Simulation summary

| Compound | Symmetry | Functional | Result |
|---|---|---|---|
| GeSiO4 | No. 186 | PET-MAD-S 1.6 (machine-learned potential) | cell volume 224.2 Å³; number of formula units Z 2 |
| MnLiIO6 | No. 146 | r2SCAN+U | cell volume (hexagonal axes, Z = 3) 271.9 Å³; volume per atom 10.07 Å³ |
| rock-salt CaSe | No. 225 | GGA-PBE | cell volume 211.5 Å³; number of atoms in the cell 8; volume per atom 26.43 Å³ |
| NaN3 | No. 119 | r²SCAN | cell volume (8 atoms) 150.0 Å³; volume per atom 18.75 Å³ |
| GaInSSe | No. 187 | PBE+D3(BJ) | cell volume 200.8 Å³; number of formula units Z 2 |
| Cs2LiGaCl6 | R-3m | GGA-PBEsol | cell volume (hexagonal axes) 1553 Å³; number of formula units Z 6 |
| MnCa5O6 | No. 12 | HSE06 | cell volume 319.0 Å³; number of atoms in the cell 24; volume per atom 13.29 Å³ |
| Mg2Si | No. 225 | revTPSS | cell volume 254.8 Å³; number of formula units Z 4; volume per atom 21.23 Å³ |
| NiCuIn | P3m1 | GGA-PBE | cell volume 87.49 Å³; number of atoms in the cell 6; volume per atom 14.58 Å³ |
| Ga2MgS3Te | No. 1 | r²SCAN | cell volume (Z = 1) 173.6 Å³ |
| Ag2LiCl3 | No. 63 | r²SCAN | cell volume (24 atoms) 481.9 Å³ |
| Fr4HfPo4 | I-42m | r2SCAN+rVV10 | cell volume 987.3 Å³; number of atoms in the cell 18 |
| diamond cubic Si | Fd-3m | r²SCAN | cell volume (8 atoms) 161.8 Å³; volume per atom 20.23 Å³ |
| Y2Pd5Pt5 | Pmmm | r²SCAN | cell volume (Z = 1) 214.2 Å³ |
| WV4 | No. 166 | GGA-PBEsol | cell volume (hexagonal axes) 203.6 Å³; number of atoms in the cell 15 |
| MoTiSe4 | No. 8 | r2SCAN+D3(BJ) | cell volume 250.6 Å³; number of atoms in the cell 12 |